Simulation summary

formula; symmetry; functional; effective mass of electrons [m_0]
Sr2BaF6; I4/mmm; DFT-r2SCAN; 0.61